Task: estimate the r2SCAN+rVV10 result for Zr2SiSe6 in Pm, No. 6.
Answer: unit cell volume (18 atoms) 473.8 Å³ and volume per atom 26.32 Å³

Task: estimate the hybrid DFT (HSE06) result for Nb2WB6 in R-3m, No. 166.
Answer: unit cell volume (hexagonal axes, Z = 3) 242.0 Å³